crystal; symmetry; theory; remark; result
Ru4Zn2GaGe; P4/mmm; DFT (PBEsol); -; "unit cell volume (Z = 1) 105.9 Å³; volume per atom 13.24 Å³"
Zn2SiSe4; I-4; DFT (r2SCAN); -; "unit cell volume (14 atoms) 326.1 Å³; volume per atom 23.29 Å³"
Co4Sr3Si4; I-43m; DFT (r2SCAN); -; unit cell volume (22 atoms) 394.0 Å³
MoTi2Se2Te4; P3m1; r2SCAN+rVV10; -; unit cell volume (Z = 1) 232.3 Å³
PdMoGe; P4/nmm; DFT (PBE); -; "unit cell volume 97.10 Å³; number of formula units Z 2"
TaW2Si5; P4/mmm; DFT (r2SCAN); -; unit cell volume (Z = 1) 111.6 Å³
AuSe; C2/m; DFT (r2SCAN); -; "unit cell volume 199.5 Å³; number of formula units Z 4"
Cu3Au-type SnPt3; -; DFT (PBE); -; "unit cell volume 67.59 Å³; number of formula units Z 1; volume per atom 16.90 Å³"
Ga3NiSc3Ge2; P-62m; DFT (r2SCAN); -; unit cell volume (Z = 1) 150.8 Å³
Ge; C2/m; GFN1-xTB (tight binding); -; "unit cell volume 402.6 Å³; number of atoms in the cell 16"
In3NiRh2Mg3; P-62m; r2SCAN+rVV10; -; unit cell volume (9 atoms) 154.6 Å³
AlB3P3As; Pm; optB88-vdW; -; unit cell volume (8 atoms) 116.2 Å³
Na2AgF4; P21/c; DFT (r2SCAN); -; unit cell volume (14 atoms) 189.6 Å³
Bi2Cu4AgNi5; Cm; DFT (r2SCAN); -; "unit cell volume 329.5 Å³; number of atoms in the cell 24"
Bi3GaIn2; Cm; hybrid DFT (HSE06); -; unit cell volume (Z = 2) 341.4 Å³
Ni3PtFe3Mn; Cm; DFT (r2SCAN); "not the ground state; doubtful"; "unit cell volume 196.8 Å³; number of formula units Z 2; volume per atom 12.30 Å³"
LaB2C6; P6/mmm; WC; -; unit cell volume (9 atoms) 107.6 Å³
ordered GaSb0.25P0.75; P-43m; DFT (PBE); -; unit cell volume (8 atoms) 183.6 Å³
Pt8AgAu; P2/m; DFT (r2SCAN); -; unit cell volume (10 atoms) 156.3 Å³
FeMnNa2H6; Fm-3m; DFT (PBE); -; "unit cell volume 350.8 Å³; number of atoms in the cell 40; volume per atom 8.770 Å³"
TcNaP2; P63/mmc; DFT (r2SCAN); -; "unit cell volume 135.5 Å³; number of formula units Z 2"
V2AlC MAX phase; P63/mmc; DFT (r2SCAN); -; "unit cell volume 94.56 Å³; number of formula units Z 2; volume per atom 11.82 Å³"
GaAlLi2Te4; Pc; DFT (PBEsol); -; "unit cell volume 472.4 Å³; number of formula units Z 2"
Nb4N3; R-3m; SOGGA; -; unit cell volume (hexagonal axes, 21 atoms) 244.7 Å³
C10H8Cl2F2N2Pt; P-1; PET-OMAD-S+D3(BJ) (machine-learned potential); -; "unit cell volume 282.5 Å³; number of atoms in the cell 25"
Al4PAsBiSb; Pm; PET-MAD-S 1.6+D3(BJ) (machine-learned potential); -; unit cell volume (Z = 1) 204.6 Å³
fluorite-type BaF2; -; DFT (PBEsol); -; unit cell volume (12 atoms) 235.8 Å³
Hf3Zr3Ge2Si; P-62m; DFT (PBEsol); -; "unit cell volume 172.6 Å³; number of atoms in the cell 9"
PdFr2H4; I4/mmm; hybrid DFT (HSE06); -; unit cell volume (14 atoms) 371.6 Å³
RhMoW2; R-3m; DFT (PBEsol); -; "unit cell volume (hexagonal axes) 182.7 Å³; number of atoms in the cell 12; volume per atom 15.23 Å³"
TiZr2HfSe8; P-4m2; SevenNet-0 (machine-learned potential); -; "unit cell volume 278.8 Å³; number of formula units Z 1"
InNb4C2P; P-6m2; DFT (r2SCAN); -; "unit cell volume 118.4 Å³; number of formula units Z 1"